Simulation summary

[r²SCAN] AuFeSn2 (P-3m1): highest spin moment in any atom-centred sphere = 2.64 μ_B
[r²SCAN] Mg2CoSn2 (P21/m): highest spin moment in any atom-centred sphere = 0.39 μ_B
[r²SCAN+U] Mn3O8Sn (R-3m): highest spin moment in any atom-centred sphere = 2.69 μ_B
[r²SCAN] BiGdO4 (P21/c): highest spin moment in any atom-centred sphere = 6.85 μ_B, ΔE (lowest non-altermagnetic order minus lowest altermagnetic order) = -0.1 meV per magnetic atom
[r²SCAN+U+rVV10] Br6CdTlV (C2): highest spin moment in any atom-centred sphere = 1.86 μ_B
[r²SCAN] Ni9ScV2 (P4/mmm): highest spin moment in any atom-centred sphere = 0.73 μ_B
[r²SCAN] Cu2MgTi (P4/mmm): highest spin moment in any atom-centred sphere = 0.41 μ_B
[r²SCAN+rVV10] H2O6P2Pu (P-3m1): highest spin moment in any atom-centred sphere = 3.54 μ_B
[r²SCAN] NpCr2Ge2 (Immm): highest spin moment in any atom-centred sphere = 3.72 μ_B
[r²SCAN] Mn3Rh13 (Amm2): highest spin moment in any atom-centred sphere = 3.73 μ_B
[r²SCAN+rVV10] K2NiS4V (Fddd): highest spin moment in any atom-centred sphere = 0.75 μ_B
[r²SCAN] Ba3Bi2RuO9 (P-1): highest spin moment in any atom-centred sphere = 1.62 μ_B